Crystal  Symmetry  Case  Method  Result
RuNi2Ga  P4/mmm  on the lattice of FeNi2Ga  DFT (PBEsol)  average nearest-neighbour interatomic distance 2.515 Å; ⟨dNN⟩ (Ru site, 12-fold coordination) 2.519 Å
SnNb2O6  C2/c  -  r2SCAN meta-GGA  magnetic moment per atom 0.00 μB per atom